Simulation summary

Within MACE-MPA-0 (machine-learned potential), Ba1 Ge1 O8 S2 [R-3m] (remark: without LO-TO splitting) is found to have a maximum zone-center phonon frequency (no LO-TO splitting) of 1136 cm^-1. Within SG4, Li1 P1 Sr1 [P-6m2] (+2.4% biaxial strain in the (11-20) plane, other dimensions held) (remark: without LO-TO splitting) is found to have a maximum zone-center phonon frequency (no LO-TO splitting) of 423 cm^-1. ordered In2S2Te0.5Se0.5 [Imm2] (+4.5% shear strain between [010] and [001]) was studied in GGA-PBEsol (remark: without LO-TO splitting), where its maximum zone-center phonon frequency (no LO-TO splitting) equals 337 cm^-1. Al1 Cu2 Sn3 [Fmm2] (-1.2% uniaxial strain along [010]) was studied in GGA-PBEsol (remark: without LO-TO splitting), where its maximum zone-center phonon frequency (no LO-TO splitting) equals 188 cm^-1.